At the DFT (r2SCAN) level, Rb₃TcH₈ (space group I4̄2m) shows an average volume of rubidium atoms by Bader partitioning of 28.1 Å^3, an average volume of technetium atoms by Bader partitioning of 15.1 Å^3 and an average volume of hydrogen atoms by Bader partitioning of 9.8 Å^3. At the DFT (r2SCAN) level, TaNb₁₄Au (space group P4/mmm) shows an average volume of tantalum atoms by Bader partitioning of 18.8 Å^3, an average volume of niobium atoms by Bader partitioning of 17.4 Å^3 and an average volume of gold atoms by Bader partitioning of 23.3 Å^3. According to DFT (r2SCAN), Sr4N2HI (space group R-3m) has an average volume of strontium atoms by Bader partitioning of 20.0 Å^3, an average volume of nitrogen atoms by Bader partitioning of 23.2 Å^3, an average volume of hydrogen atoms by Bader partitioning of 17.9 Å^3 and an average volume of iodine atoms by Bader partitioning of 42.7 Å^3. According to r2SCAN+rVV10, CsCrP₂SeS₆ (space group C2) has an average volume of cesium atoms by Bader partitioning of 37.7 Å^3, an average volume of chromium atoms by Bader partitioning of 9.9 Å^3, an average volume of phosphorus atoms by Bader partitioning of 11.0 Å^3, an average volume of selenium atoms by Bader partitioning of 28.1 Å^3 and an average volume of sulfur atoms by Bader partitioning of 30.2 Å^3. At the r2SCAN+rVV10 level, Rb2CuI3 (space group C2/c) shows an average volume of rubidium atoms by Bader partitioning of 29.9 Å^3, an average volume of copper atoms by Bader partitioning of 18.3 Å^3 and an average volume of iodine atoms by Bader partitioning of 52.6 Å^3. According to DFT (r2SCAN), Ba4Ru3O10 (space group I4/mmm) has an average volume of barium atoms by Bader partitioning of 21.6 Å^3, an average volume of ruthenium atoms by Bader partitioning of 10.5 Å^3 and an average volume of oxygen atoms by Bader partitioning of 11.9 Å^3. At the DFT (r2SCAN) level, YbAg₂ (space group Imma) shows an average volume of ytterbium atoms by Bader partitioning of 18.0 Å^3 and an average volume of silver atoms by Bader partitioning of 24.4 Å^3. At the DFT (r2SCAN) level, Sm₂Co₇B₃ (space group P6/mmm) shows an average volume of samarium atoms by Bader partitioning of 15.9 Å^3, an average volume of cobalt atoms by Bader partitioning of 12.0 Å^3 and an average volume of boron atoms by Bader partitioning of 8.5 Å^3. At the DFT (r2SCAN) level, ZrPd3Ge2 (space group Pmc21) shows an average volume of zirconium atoms by Bader partitioning of 13.8 Å^3, an average volume of palladium atoms by Bader partitioning of 18.0 Å^3 and an average volume of germanium atoms by Bader partitioning of 15.5 Å^3. According to r2SCAN+rVV10, Rb₆AuI₃Cl₂ (space group C2/m) has an average volume of rubidium atoms by Bader partitioning of 29.9 Å^3, an average volume of gold atoms by Bader partitioning of 52.1 Å^3, an average volume of iodine atoms by Bader partitioning of 61.8 Å^3 and an average volume of chlorine atoms by Bader partitioning of 42.2 Å^3. At the r2SCAN+U level, Sr2CoIrO6 (space group P-1) shows an average volume of strontium atoms by Bader partitioning of 15.6 Å^3, an average volume of cobalt atoms by Bader partitioning of 8.5 Å^3, an average volume of iridium atoms by Bader partitioning of 10.3 Å^3 and an average volume of oxygen atoms by Bader partitioning of 12.2 Å^3. At the DFT (r2SCAN) level, Gd₂RuPt (space group P4/mmm) shows an average volume of gadolinium atoms by Bader partitioning of 16.4 Å^3, an average volume of ruthenium atoms by Bader partitioning of 24.3 Å^3 and an average volume of platinum atoms by Bader partitioning of 26.1 Å^3. According to DFT (r2SCAN), LaCrFeC₂ (space group I4̄m2) has an average volume of lanthanum atoms by Bader partitioning of 20.4 Å^3, an average volume of chromium atoms by Bader partitioning of 8.9 Å^3, an average volume of iron atoms by Bader partitioning of 9.9 Å^3 and an average volume of carbon atoms by Bader partitioning of 12.8 Å^3. At the r2SCAN+rVV10 level, Ba₃GaAs₃ (space group Pnma) shows an average volume of barium atoms by Bader partitioning of 29.1 Å^3, an average volume of gallium atoms by Bader partitioning of 18.8 Å^3 and an average volume of arsenic atoms by Bader partitioning of 39.0 Å^3. According to DFT (r2SCAN), BaAu₃Sn₄ (space group P4/mmm) has an average volume of barium atoms by Bader partitioning of 27.4 Å^3, an average volume of gold atoms by Bader partitioning of 27.2 Å^3 and an average volume of tin atoms by Bader partitioning of 24.3 Å^3. According to DFT (r2SCAN), TaPd₅Pt₂ (space group Pbam) has an average volume of tantalum atoms by Bader partitioning of 12.1 Å^3, an average volume of palladium atoms by Bader partitioning of 14.9 Å^3 and an average volume of platinum atoms by Bader partitioning of 17.5 Å^3.